Computed values

| formula | space group | method | result |
|---|---|---|---|
| Mn$_2$GaGe | Fm$\bar{3}$m | PBEsol | cell volume 194.3 Å³; number of formula units Z 4 |
| AlInN$_2$ | R$\bar{3}$m | PET-MAD-S 1.6 (machine-learned potential) | cell volume (hexagonal axes) 124.4 Å³; number of formula units Z 3; volume per atom 10.37 Å³ |
| LiBa$_2$I$_5$ | I4/mcm | r²SCAN+rVV10 | cell volume 1470 Å³; number of atoms in the cell 32 |
| Co2NiCu | P4mm | r2SCAN | cell volume 43.64 Å³; number of atoms in the cell 4; volume per atom 10.91 Å³ |